Computed values

According to r2SCAN+rVV10, ordered MnTe0.75S0.25 [Cmcm] has a computed electronic band gap of 0.70 eV.
At the HSE06 level, WTeO6 [R-3] shows a magnetic moment per atom of 0.00 Bohr magnetons per atom.
At the r2SCAN level, Cs2RbAlF6 [Fm-3m] shows a clamped-ion dielectric permittivity ε(∞) of 2.18, a min. optical phonon freq. (Γ point) of 64 cm-1 and a highest Γ-point phonon frequency including LO–TO splitting of 620 cm-1.
At the r2SCAN level, TaMo3N4 [P-6m2] shows a D(E) averaged from about 0.2 eV below to about 0.2 eV above E_F of 0.320 states/eV per atom.